Compound  Symmetry  System  Method  Remark  Result
Au(111) on a NiSi₂(110) substrate  -  -  r2SCAN+rVV10  -  work of separation 2.33 J/m²; work of adhesion (at most twice the metal's surface energy) 2.33 J/m²; contact angle 25 degrees; spacing 2.11 Å
chalcopyrite silver selenogallate  I4̄2d, tetragonal  antisite Se on the Ga sublattice (Se_Ga), at the chemical potential limit most favorable to the defect  r2SCAN+rVV10 with HSE06 band edges  -  formation energy with Fermi level in mid gap 1.71 eV
BaNbSbO6  P-31c  -  r2SCAN  -  mean Bader basin volume (Ba) 26.0 Å³; mean Bader basin volume (Nb) 9.1 Å³; mean Bader basin volume (Sb) 9.1 Å³; mean Bader basin volume (O) 16.3 Å³
Al2CO  R-3m  -  r2SCAN + spin-orbit coupling  The undoped crystal's own electrons and holes change the coefficient by 10 μV/K or more up to 10¹⁸ per cm³ at 900 K, and the second set's often at heavier doping and lower temperature too. Those values hang on the gap, and on giving electrons and holes the same relaxation time. r2SCAN usually makes a gap too narrow. HSE06 gives these bands a gap of 1.76 eV  undoped Seebeck coefficient with scattering by density of states (900 K) -665 μV/K
CrGeO₃  P3̄1m, trigonal  temperature: 300  HSE06  without scattering by spins  lattice thermal conductivity in its best direction at 300 K by the Boltzmann equation in HSE06 66.37 W/(m K); mean lattice thermal conductivity with one isotope of each element at 300 K by the Boltzmann equation in HSE06 57.52 W/(m K); lattice thermal conductivity along a at 300 K by the Boltzmann equation in HSE06 66.37 W/(m K); lattice thermal conductivity along b at 300 K by the Boltzmann equation in HSE06 66.37 W/(m K); lattice thermal conductivity along c at 300 K by the Boltzmann equation in HSE06 33.19 W/(m K)
Ga₂Te₃Se₂  C2/m, monoclinic  -  LDA  -  hole mass (harmonic mean over directions) 0.440 m_e
Fm-3m ZrN(100) on C2/m NbTe2(20-1)  -  -  r2SCAN+rVV10  -  work of separation 1.47 J/m²; shortest distance across 2.96 Å; contact potential -2.97 eV
NbRh5  Cmmm  -  derived from r2SCAN and from the RPA on formation and cohesion (on r2SCAN's orbitals)  -  disagreement between the RPA's formation energy and the functional's 0.025 eV per atom
Ta3Ni7  C2/m  (11-2) surface, no spin  r2SCAN+rVV10  -  surface energy 2.9 J/m2
C₁₀H₆Br₂AgI₄N₂  P1̄, triclinic  -  LDA  doubtful: the average over energy may be far from the value at the Fermi level itself, and can even change the other way  density of states within about 0.4 eV of the Fermi level 0.114 states/eV per atom
Ta₂Ti₃WMo₁₀  Pmmm, orthorhombic  -  PBEsol  -  formation energy -0.1 eV/atom
Ca₂HfZrSb₄  P2/m, monoclinic  -  r2SCAN+rVV10  -  elastic constant (C46) 21.2 GPa
(1 0 0)-oriented double perovskite barium magnesium rhenium oxide surface  -  a half-occupied layer of Ba termination above O  r2SCAN  -  moment within spheres of topmost atoms (Re) 0.36 μB
Ca₃Mg₂  P4/mbm, tetragonal  -  r2SCAN  -  states at the Fermi level 0.93 per eV per atom
Cs2MgCdAs2  P-4m2  -  r2SCAN  -  formation energy -0.7 eV/atom
BaCaMgAs2  Cmc21  -  HSE06 + spin-orbit coupling  -  undoped conductivity over relaxation time (a, 600 K) 5.1e-05 ×10¹⁸ per Ω m s; undoped conductivity over relaxation time (a, 900 K) 0.0046 ×10¹⁸ per Ω m s; undoped conductivity over relaxation time (b, 600 K) 1.4e-05 ×10¹⁸ per Ω m s; undoped conductivity over relaxation time (b, 900 K) 0.0011 ×10¹⁸ per Ω m s; undoped conductivity over relaxation time (c, 600 K) 4.2e-05 ×10¹⁸ per Ω m s; undoped conductivity over relaxation time (c, 900 K) 0.0035 ×10¹⁸ per Ω m s